Compound; Symmetry; Functional; Result
tetragonal Ag2MgGeTe4; I-42m; r2SCAN+rVV10; "volumetric mass density 5.43 g/cm3; ΔE vs. competing phases 37 meV atom⁻¹; cohesive energy 3.06 eV/atom"
cubic CaPaF6; Fm-3m; r²SCAN; "volumetric mass density 3.62 g/cm3; ΔE vs. competing phases 45 meV atom⁻¹; cohesive energy 5.82 eV/atom"
orthorhombic RhSbS3; Pnma; vdW-DF3-opt2; "volumetric mass density 5.45 g/cm3; ΔE vs. competing phases -3 meV atom⁻¹"
monoclinic Pt7NiGe4; C2/m; GGA-PBEsol; "volumetric mass density 15.98 g/cm3; mean NN distance 2.523 Å; lattice parameter along the a axis 12.10 Å; unit-cell edge length b 3.627 Å; c 9.677 Å; conventional unit-cell parameter β 123.0 degrees"
τ-V2Co21B6; -; r²SCAN; volumetric mass density 8.37 g/cm3
tetragonal ZrNbSi; I4/mmm; r²SCAN; "volumetric mass density 6.48 g/cm3; ΔE vs. competing phases 6 meV atom⁻¹; cohesive energy 6.40 eV/atom; electronic density of states at the Fermi level N(EF) 0.45 per eV per atom"
BaCaN4; C2/m; r²SCAN; "volumetric mass density 4.13 g/cm3; ΔE vs. competing phases 33 meV atom⁻¹; cohesive energy 4.51 eV/atom; electronic density of states at the Fermi level N(EF) 0.06 per eV per atom"
triclinic AgCu2PO4; P1; r2SCAN+rVV10; "volumetric mass density 5.90 g/cm3; ΔE vs. competing phases 43 meV atom⁻¹; cohesive energy 4.64 eV/atom; electronic density of states at the Fermi level N(EF) 0.10 per eV per atom"